First-principles data

r²SCAN+rVV10 predicts that C8H16N2O6Zn (space group No. 14) has a field gradient Vzz (N) of -8.67 ×10²¹ V/m², a field gradient's asymmetry (N) of 0.12, a quadrupole coupling size (N) of 4.28 MHz, a highest NQR line (N) of 3.35 MHz, a field gradient Vzz (Zn) of -4.99 ×10²¹ V/m² and a field gradient's asymmetry (Zn) of 0.78.
DFT (r2SCAN) gives RhAu2Zn2 (space group No. 65) a reflectance (450 nm) of 50 %, a reflectance (550 nm) of 59 %, a reflectance (633 nm) of 66 % and a reflectance (650 nm) of 67 %.
HSE06+SOC gives holes in Nowotny–Juza LiZnAs a highest power factor over relaxation time (with a coefficient of at least 100 microvolt per K, 300 K) of 6.6 ×10¹⁰ W/(m K² s), a highest power factor over relaxation time (with a coefficient of at least 100 microvolt per K, 600 K) of 27 ×10¹⁰ W/(m K² s) and a highest power factor over relaxation time (with a coefficient of at least 100 microvolt per K, 900 K) of 58 ×10¹⁰ W/(m K² s).
DFT (LDA) predicts that Cs2KMoF6 (space group Fm-3m) (remark: doubtful: it includes the strain energy of another functional's geometry) has a formation energy of -2.79 eV per atom.
r²SCAN+rVV10 gives LiMnBiO (space group Pmma) a reflectance at 589 nm of 48.92 %, a refractive index at 589 nm of 2.220, an extinction coefficient at 589 nm of 2.648, a refractive index at 193 nm of 1.446 and an extinction coefficient at 193 nm of 1.315.
HSE06+D3 predicts that PtSn3S8 (space group No. 212) has a theoretical least direct gap of 2.54 eV, a density of 5.21 g/cm³ and an energy above competing phases of -1 meV/atom.
r²SCAN+SOC predicts that Cu6MnTaSe8 (space group F-43m) has an orbital moments (spins along c, Cu) of 0.007 μB and an orbital moments (spins along a, Cu) of 0.007 μB.
hybrid DFT (HSE06) predicts that a calcium vacancy defect (Vac_Ca) in diopside-type CaMgGe2O6 (remark: further charges may be stable) has a transition level above valence band (+3/+2) of 0.40 eV, a transition level below conduction band (+3/+2) of 4.78 eV, a transition level above valence band (+2/+1) of 0.55 eV, a transition level below conduction band (+2/+1) of 4.63 eV, a transition level above valence band (+1/-1) of 1.19 eV and a transition level below conduction band (+1/-1) of 3.98 eV.
DFT (r2SCAN) predicts that Cs2ZnZr2F12·6H2O (space group No. 14) has an electron density of states mass of 22 m_e, an effective density of conduction states at 300 K of 2.6e+21 per cm³, a distance to the next conduction band of 0.00 eV, a hole density of states mass of 21 m_e, an effective density of valence states at 300 K of 2.4e+21 per cm³ and a distance to the next valence band of 0.00 eV.
DFT (r2SCAN) gives Sr3NbSn2O9 (space group No. 164) a density of states within about 0.4 eV of the Fermi level of 0.438 states/eV per atom.
DFT (r2SCAN) gives LiSr2NH2 (space group No. 62) a mean on site force constant (Li) of 58 N/m, a mean on site force constant (Sr) of 100 N/m, a mean on site force constant (N) of 114 N/m and a mean on site force constant (H) of 30 N/m.
r²SCAN+rVV10 with HSE06 band edges predicts that a molybdenum vacancy defect (Vac_Mo) in Cu2MoSe4 (space group No. 111) has a transition level above valence band (+1/0) of 0.31 eV, a transition level below conduction band (+1/0) of 1.04 eV, a transition level above valence band (0/-1) of 0.94 eV and a transition level below conduction band (0/-1) of 0.41 eV.
r²SCAN+U gives ZnFeSi4O10 (space group P4/ncc) an electrons per atom (filled shells, Zn 3d) of 10, a band centre from the valence band top (filled shells, Zn 3d) of -5.11 eV, an electrons per atom (filled shells, Fe 3d) of 6.1, a band centre from the valence band top (filled shells, Fe 3d) of -3.24 eV, an electrons per atom (filled shells, Si 3p) of 0.9 and a band centre from the valence band top (filled shells, Si 3p) of -6.06 eV.
DFT (r2SCAN) predicts that Mg2Rh5InSi2 (space group P4/mbm) has a field gradient Vzz (Mg) of 0.64 ×10²¹ V/m², a field gradient's asymmetry (Mg) of 0.89, a quadrupole coupling size (Mg) of 3.09 MHz, a highest NQR line (Mg) of 0.832 MHz, a field gradient Vzz (In) of 3.36 ×10²¹ V/m² and a field gradient's asymmetry (In) of 0.00.
r²SCAN with HSE06 band edges gives a selenium-on-aluminum antisite defect (Se_Al) in Al2GeSe (space group No. 122) (remark: further charges may be stable) a zero phonon line (electron capture at charge 0) of 0.96 eV, a relaxation energy (electron capture at charge 0) of 0.18 eV, a mean phonon energy (electron capture at charge 0) of 29 meV, a lower bound on the Huang Rhys factor (electron capture at charge 0) of 6.2, a classical barrier to nonradiative capture (electron capture at charge 0) of 0.85 eV and an emission peak if radiative (electron capture at charge 0) of 0.78 eV.
DFT (r2SCAN) predicts that Mg3MoN4 (space group P-1) has a bulk modulus of 146 GPa.
PBEsol+SOC gives YMn2GeSi (space group I4mm) a density of states within about 0.2 eV of the Fermi level of 0.570 states/eV per atom, a largest spin moment on one atom of 1.886 μB and a largest orbital moment on one atom, in size of 0.026 μB.
DFT (r2SCAN) gives Cm2Zr2O7 (space group Fd-3m) a sizes of spin moments (with spin-orbit coupling, Cm) of 6.20 μB.
DFT (r2SCAN) predicts that AgPdTe (space group No. 216) has an interband ε2 (0.5 eV) of 10, an interband ε2 (0.75 eV) of 15, an interband ε2 (1 eV) of 16, an interband ε2 (1.25 eV) of 11, an interband ε2 (1.5 eV) of 3.9 and an interband ε2 (2 eV) of 2.1.
hybrid DFT (HSE06) gives K7SrLu2B15O30 (space group No. 155) a theoretical band gap of 6.20 eV.
PET-OMAD-S (machine-learned potential) gives Mo3Ag (space group No. 223) a formation energy of 0.37 eV per atom.
DFT (r2SCAN) predicts that SrNi5Sn3 (space group No. 63) has a reflectance (450 nm) of 44 %, a reflectance (550 nm) of 52 %, a reflectance (633 nm) of 56 % and a reflectance (650 nm) of 57 %.
hybrid DFT (HSE06) gives a gallium-on-zinc antisite defect (Ga_Zn) in ZnGa4As4S (space group No. 160) (remark: further charges may be stable) a transition level above valence band (+1/-1) of 1.37 eV and a transition level below conduction band (+1/-1) of 0.05 eV.
r²SCAN+rVV10 gives K3UV2Se6 (space group No. 12) a magnetisation of 0.27 T.